At the DFT (r2SCAN) level, hexagonal PbCuDy (space group P6₃mc) shows an interband ε_2 at 0.5 eV of 2.0, an interband ε_2 at 0.75 eV of 4.3, an interband ε_2 at 1 eV of 22, an interband ε_2 at 1.25 eV of 18, an interband ε_2 at 1.5 eV of 18 and an interband ε_2 at 2 eV of 35.